Simulation summary

amorphous Si–Al–B–O–N (28.2 at.% Si, 5.1 at.% Al, 2.9 at.% B, 54.9 at.% O and 8.9 at.% N) by r²SCAN+rVV10 (remark: a learned potential made the glass) => vibrational entropy at 300 K 1.59 k_B per atom, zero-point energy 106 meV per atom
CoFeZrSi glass (atomic ratio Co:Fe:Zr:Si = 53:27:14:6) by DFT-r2SCAN (remark: a learned potential made the glass; some cells are partly ordered) => vibrational entropy at 300 K 3.67 k_B per atom, zero-point energy 35.6 meV per atom
amorphous SiBN:H (15 at.% Si, 17 at.% B, 38 at.% N and 30 at.% H, density 1.950 g/cm³) by r²SCAN+rVV10 (remark: a learned potential made the glass) => vibrational entropy at 300 K 1.042 k_B per atom, zero-point energy 173 meV per atom
amorphous Ti16.3La6.9Al6.2Nb5.2O65.3 by r²SCAN+rVV10 (remark: a learned potential made the glass) => vibrational entropy at 300 K 2.21 k_B per atom, zero-point energy 73.2 meV per atom